DFT results

crystal & symmetry & theory & result & expt. \\
\hline
BaCu₂O₂ & I4/mmm, No. 139 & GGA-PBEsol & lowest zone-center optical phonon frequency (negative if imaginary) -242.8 1/cm & - \\
RbCuO & I4/mmm, No. 139 & r2SCAN+rVV10 & G-modulus 13 GPa; elastic modulus 34 GPa & - \\
potassium iodide & Fm-3m, No. 225 & GGA-PBEsol & bulk modulus B_0 13 GPa & bulk modulus 12.2 GPa \\
wurtzite CuI & P63mc & GFN1-xTB (tight binding) & computed band gap 2.70 eV & CuI (F-43m): band gap 3.1 eV (approximate value) \\
La₂Cu₂Ag & I4/mmm, No. 139 & GGA-PBE & cell volume per atom 23.7 Å^3/atom & - \\
4H-barium manganite & P6₃/mmc, No. 194 & r2SCAN+U & ρ 6.26 g/cm^3; energy relative to competing phases 11 meV per atom & BaMnO3 (β, hexagonal, P63/mmc): density 6.11 g/cm³ (X-ray density) \\
LaCCl & C2/m, No. 12 & r²SCAN & computed band gap 0.00 eV & - \\
ZrSeCl₃ & P2/c, No. 13 & r2SCAN+D4 & net magnetization 0.00 Bohr magnetons per atom & - \\